First-principles data

With LAK, we obtain for B₆BrK₃O₁₀ (R3m) a formation enthalpy of -2.52 eV/atom.
With r2SCAN+U, we obtain for Lu₂CuFeO₅ (lutetium copper iron oxide) (P31m) a largest atomic magnetic moment of 3.87 Bohr magnetons, a saturation magnetisation μ_0M_s of 0.00 T and an energy advantage of parallel spin alignment over the best alternative arrangement of -155 meV per magnetic atom.
Calculations on K3Bi2PaO9 (P-3m1) with r2SCAN yield a convex hull distance ΔE_hull of 24 meV/atom, a cohesive energy (E_coh) of 4.58 eV/atom, a crystal density of 6.65 g/cm^3 and a formation energy with SOC of -1.921 eV/atom.
Calculations on Mn₂Co₃Si (manganese cobalt silicide) (P3̄m1) with the RPA on formation and cohesion (on r2SCAN's orbitals) (remark: from α-Mn and ferromagnetic hcp Co) yield an E_f (RPA) of -0.236 eV/atom.